Calculated properties

CaBr$_{2}$F$_{8}$ in P4/mcc, #124 by r2SCAN+rVV10 → net magnetic moment 0.00 μB per formula unit
K$_{4}$Li$_{5}$Au in I4/mmm, #139 by r2SCAN → magnetic moment 0.00 μB per formula unit
ScWF6 in Fm-3m by r2SCAN → magnetic moment per formula unit 0.00 μB
TlVO$_{3}$ in Pbcm, #57 by PBE+U → total magnetic moment 0.00 μB/formula unit
Y2InAs in Pmmn by r2SCAN → total magnetic moment 0.21 μB/formula unit
Ti$_{2}$Nb$_{2}$AgCu$_{5}$ in P4mm, #99 by PBEsol → net moment per formula unit 0.47 μB
Ru$_{2}$Si$_{3}$ in I4/mmm, #139 by r2SCAN (remark: another spin order may be lower) → total magnetic moment 1.24 μB/formula unit
ZrPt$_{3}$ in R-3m, #166 by r2SCAN+rVV10 → total magnetic moment 0.00 μB per formula unit